First-principles data

According to r2SCAN+rVV10 and r2SCAN, AuLaSrSe3 in Cmcm, orthorhombic has a frequency of the strongest IR mode of 128 cm⁻¹, a highest infrared intensity among the vibrational modes of 333 km/mol, a total integrated IR intensity of 1295 km/mol and a highest polar longitudinal optical phonon frequency of 197 cm⁻¹.
According to DFT (r2SCAN), BaSn2O3 in C2/c has a frequency of the strongest IR mode of 415 cm⁻¹, a highest infrared intensity among the vibrational modes of 1329 km/mol, a total integrated IR intensity of 4465 km/mol and a highest polar longitudinal optical phonon frequency of 673 cm⁻¹.
At the DFT (r2SCAN) level, NASICON-type RbSn2P3O12 shows a frequency of the strongest IR mode of 1051 cm⁻¹, a highest infrared intensity among the vibrational modes of 5854 km/mol, a total integrated IR intensity of 14024 km/mol and a highest polar longitudinal optical phonon frequency of 1223 cm⁻¹.
At the DFT (r2SCAN) level, HgSrAs2O7 in P-1, triclinic shows a frequency of the strongest IR mode of 806 cm⁻¹, a highest infrared intensity among the vibrational modes of 789 km/mol, a total integrated IR intensity of 5864 km/mol and a highest polar longitudinal optical phonon frequency of 939 cm⁻¹.
At the r2SCAN+U and HSE06 level, Ba2MnB2O6 in R-3m, rhombohedral shows a frequency of the strongest IR mode of 1216 cm⁻¹, a highest infrared intensity among the vibrational modes of 5385 km/mol, a total integrated IR intensity of 8416 km/mol and a highest polar longitudinal optical phonon frequency of 1331 cm⁻¹.
At the r2SCAN+rVV10 and r2SCAN level, In2CdSiAs4 in I-42m, tetragonal shows a frequency of the strongest IR mode of 377 cm⁻¹, a highest infrared intensity among the vibrational modes of 553 km/mol, a total integrated IR intensity of 1786 km/mol and a highest polar longitudinal optical phonon frequency of 385 cm⁻¹.
At the DFT (r2SCAN) level, Nb3Sb2Te5 in I-43m, cubic shows a frequency of the strongest IR mode of 223 cm⁻¹, a highest infrared intensity among the vibrational modes of 723 km/mol, a total integrated IR intensity of 1241 km/mol and a highest polar longitudinal optical phonon frequency of 232 cm⁻¹.
According to r2SCAN+U and HSE06, CoSO4 in Cmcm, orthorhombic has a frequency of the strongest IR mode of 1002 cm⁻¹, a highest infrared intensity among the vibrational modes of 1262 km/mol, a total integrated IR intensity of 4141 km/mol and a highest polar longitudinal optical phonon frequency of 1254 cm⁻¹.